[r2SCAN] orthorhombic Rb4Cd2PbSn in No. 38: number of 6p electrons per lead atom in filled states = 3.9, DOS-weighted average of E − E_VBM over occupied Pb 6p states = -1.00 eV, number of 5s electrons per tin atom in filled states = 1.7, DOS-weighted average of E − E_VBM over occupied Sn 5s states = -6.35 eV, number of 5p electrons per tin atom in filled states = 3.9, DOS-weighted average of E − E_VBM over occupied Sn 5p states = -1.04 eV
[r2SCAN] orthorhombic La5In2Ge2 in No. 64: number of 5p electrons per indium atom in filled states = 2.1, EF-referenced center of mass of the occupied In 5p partial DOS = -1.06 eV, number of 4s electrons per germanium atom in filled states = 1.4, EF-referenced center of mass of the occupied Ge 4s partial DOS = -7.89 eV, number of 4p electrons per germanium atom in filled states = 2.9, EF-referenced center of mass of the occupied Ge 4p partial DOS = -1.81 eV
[r2SCAN] monoclinic SrRuO3 in No. 15: number of 4d electrons per ruthenium atom in filled states = 5.9, EF-referenced center of mass of the occupied Ru 4d partial DOS = -3.90 eV, number of 2p electrons per oxygen atom in filled states = 5.0, EF-referenced center of mass of the occupied O 2p partial DOS = -4.53 eV
[r2SCAN+rVV10] ottemannite Sn2S3 in No. 62: number of 5s electrons per tin atom in filled states = 1.5, DOS-weighted average of E − E_VBM over occupied Sn 5s states = -6.54 eV, number of 5p electrons per tin atom in filled states = 1.8, number of 3p electrons per sulfur atom in filled states = 4.6, DOS-weighted average of E − E_VBM over occupied S 3p states = -3.01 eV